Simulation summary

[r²SCAN] NbMn6Ge6 (#191) (remark: the magnetic order is undecided): net magnetization = 0.0 μB per atom
[HSE06] Ba2MoZnN (#123): net magnetization = 0.4 μB per atom
[r2SCAN+rVV10] chalcopyrite BeGeAs2: net magnetization = 0.0 μB per atom
[r²SCAN] TiV2C2, (11-20) thin film, about 7 Å thick (on the ordered crystal's own axes), with Mo for the outermost Ti: net magnetization = 0.2 μB per atom
[optB88-vdW] ScMnAsO (P4/nmm), +1% biaxial strain in the (001) plane: net magnetization = 0.4 μB per atom
[r²SCAN] LiCo6P4 (#187): net magnetization = 0.0 μB per atom
[r2SCAN+rVV10] GdCl2 (R3m): net magnetization = 2.7 μB per atom
[r²SCAN] NaGdCu2F8 (I422): net magnetization = 0.4 μB per atom
[HISS] Sc6ReO12 (#148), (10-11) surface plane, 11.7 Å film: net magnetization = 0.1 μB per atom
[r2SCAN+rVV10] La8Ir3Te4Se (#166): net magnetization = 0.0 μB per atom
[r²SCAN] V13O16 (#8) (remark: the magnetic order is undecided): net magnetization = 0.2 μB per atom
[r²SCAN] ScZrSi (#189): net magnetization = 0.0 μB per atom
[r²SCAN] Pr2MgNiO6 (#11) (remark: 4f moments left out): net magnetization = 0.0 μB per atom
[HSE06] HfZrIrCo (#216) (remark: not the ground state): net magnetization = 0.5 μB per atom
[r²SCAN] CuGeO3 (#148): net magnetization = 0.0 μB per atom
[r²SCAN] Sc5MnIr6 (#71): net magnetization = 0.4 μB per atom
[r²SCAN] YMn2Si2 (I4/mmm): net magnetization = 0.0 μB per atom
[r2SCAN+U+rVV10] CsSrMnBr5 (#15): net magnetization = 0.6 μB per atom
[r²SCAN] In3PS3 (Cmc21): net magnetization = 0.0 μB per atom
[r²SCAN] UCu5Sn (P63/mmc): net magnetization = 0.0 μB per atom
[r²SCAN] Ba9TiTa8O27 (#123): net magnetization = 0.0 μB per atom
[PBEsol] FeVO4 (#65) (remark: doubtful): net magnetization = 0.3 μB per atom
[r2SCAN+rVV10] Tl2EuP2S7 (#2): net magnetization = 0.5 μB per atom
[r²SCAN] MnPdPtGa (I-4m2): net magnetization = 0.0 μB per atom